[r2SCAN+rVV10 with HSE06 band edges] monoclinic Nb2Se(001)/trigonal Ge2As2Te5(0001) (remark: this method failed a lab check: a barrier's change between two metals on one substrate): ΦBn = 0.01 eV, ΦBp = 0.44 eV
[r2SCAN+rVV10 with HSE06 band edges] H-phase Ti2AlN(0001)/orthorhombic Bi2TeO5(100) (remark: this method failed a lab check: a barrier's change between two metals on one substrate): ΦBn = 1.68 eV, ΦBp = 1.41 eV